Calculated properties

Ca3 Ru1 (R-3m) by r²SCAN (remark: the magnetic order is undecided) => magnetic moment per formula unit 0.29 μB
Ru3Co2Ni2 (R-3m) by PBEsol (remark: another spin order may be lower) => magnetic moment per formula unit 2.30 μB